Compound; Symmetry; System; Method; Remark; Result
low quartz (SiO2); -; Hf_Si-S_O complex; HSE06 hybrid DFT; "Hf_Si–S_O(+3) may not be converged; the host may rearrange around Hf_Si–S_O(+2)"; "transition level above valence band (+3/+2) 0.82 eV; transition level below conduction band (+3/+2) 6.96 eV"
triclinic CaGe2O5; -; N_O center, 2i position, fractional coordinates 0.38, 0.23, 0.07; HSE06 hybrid DFT; -; "transition level above valence band (+3/+2) 0.78 eV; transition level below conduction band (+3/+2) 3.85 eV; transition level above valence band (0/-1) 1.98 eV; transition level below conduction band (0/-1) 2.64 eV"
perovskite YGaO3; Pnma; Cr on Ga's site; r2SCAN with HSE06 band edges; Its formation energy is below zero at every Fermi level, so either the crystal takes up this defect in bulk, or a competing phase that would limit it isn't listed; "transition level above valence band (+3/+2) 0.91 eV; transition level below conduction band (+3/+2) 4.91 eV; transition level above valence band (+2/+1) 1.35 eV; transition level below conduction band (+2/+1) 4.46 eV; transition level above valence band (+1/0) 2.06 eV; transition level below conduction band (+1/0) 3.75 eV"
Al2InAs3; Cc, no. 9; Va_In center; r2SCAN+rVV10 with HSE06 band edges; further charges may be stable; "transition level above valence band (+1/-2) 0.82 eV; transition level below conduction band (+1/-2) 1.21 eV; transition level above valence band (-2/-3) 1.27 eV; transition level below conduction band (-2/-3) 0.77 eV"
a-Ge0.3333O0.6667; -; N_i center, site-to-site average; r2SCAN meta-GGA; "the same calculation in HSE06 failed its lab check; a learned potential made the glass"; "transition level above valence band (+1/0) 1.49 eV; transition level above valence band (0/-1) 2.93 eV; transition level above valence band (-1/-2) 4.23 eV"
AlGa3P4; I-42m, no. 121; Si_Al center; r2SCAN with HSE06 band edges; -; "transition level above valence band (+1/0) 2.24 eV; transition level below conduction band (+1/0) 0.04 eV"
InAlN2; Pna21; N on In's site; r2SCAN with HSE06 band edges; -; "transition level above valence band (+2/0) 1.20 eV; transition level below conduction band (+2/0) 1.58 eV; transition level above valence band (0/-1) 2.48 eV; transition level below conduction band (0/-1) 0.29 eV"
Ag2BaO2; I4_1/amd, no. 141; Eu_Ag center; HSE06 hybrid DFT; further charges may be stable; "transition level above valence band (+2/+1) 1.46 eV; transition level below conduction band (+2/+1) 1.60 eV; transition level above valence band (+1/0) 3.00 eV; transition level below conduction band (+1/0) 0.06 eV"
Ag2SO3; P21/c; F on O's site, site 4e at 0.35 0.22 0.78; r2SCAN with HSE06 band edges; -; "transition level above valence band (+1/0) 1.62 eV; transition level below conduction band (+1/0) 1.89 eV; transition level above valence band (0/-1) 1.99 eV; transition level below conduction band (0/-1) 1.52 eV"
Cu2MgSiS4; I-42m; Cu vacancy; r2SCAN with HSE06 band edges; -; "transition level above valence band (0/-1) 0.22 eV; transition level below conduction band (0/-1) 2.75 eV"
Zn2CdTe3; Cc, no. 9; Te_i center; r2SCAN+rVV10 with HSE06 band edges; -; "transition level above valence band (+1/0) 0.36 eV; transition level below conduction band (+1/0) 1.65 eV; transition level above valence band (0/-2) 1.98 eV; transition level below conduction band (0/-2) 0.03 eV"
Zn4SeS3; P-43m; F on S's site; r2SCAN with HSE06 band edges; -; "transition level above valence band (+1/-1) 2.22 eV; transition level below conduction band (+1/-1) 0.81 eV"